tungsten telluride WTe2 (space group R3m, #160); r2SCAN+D4; barrier height for layer gliding: 1.56 meV Å⁻²; energy barrier for interlayer sliding at the more resistant gap if two exist: 1.56 meV Å⁻²
CrSbSe4 (space group C2/m); r2SCAN+rVV10; barrier height for layer gliding: 1.56 meV Å⁻²; energy barrier for interlayer sliding at the more resistant gap if two exist: 1.56 meV Å⁻²
C1 I2 Sc2 (space group P-3c1, #165); r2SCAN+rVV10; barrier height for layer gliding: 0.20 meV Å⁻²; energy barrier for interlayer sliding at the more resistant gap if two exist: 0.20 meV Å⁻²
As2 Ge4 Te7 (space group R-3m, #166); r2SCAN+D4; barrier height for layer gliding: 1.80 meV Å⁻²